Computed values

## SiO2 [C2/c], -2.25% biaxial strain in the (001) plane, other dimensions held
DFT (PBEsol) results
effective mass of electrons: 0.76 m₀
measured: SiO2 (amorphous): electron mass 0.5 m_e (film, tunnelling effective mass, thermally grown thin oxide, Fowler-Nordheim tunnelling)

## calcite CaCO3
r2SCAN+rVV10 results
effective mass of electrons: 1.85 m₀

## GaAlB2N4 [P-6m2]
DFT-LDA results
effective mass of electrons: 0.74 m₀

## In2MgTe3I2 [P3m1]
r2SCAN+rVV10 results
effective mass of electrons: 0.55 m₀

## β-cristobalite-type GeO2 [I-42d]
DFT (PBEsol) results
effective mass of electrons: 0.49 m₀

## SnS2 [Pmmn]
r2SCAN meta-GGA results
effective mass of electrons: 1.10 m₀

## Ag2KSbS4 [I-42m]
r2SCAN meta-GGA results
effective mass of electrons: 0.28 m₀

## rhombohedral Cr2S3
r2SCAN meta-GGA results
effective mass of electrons: 1.04 m₀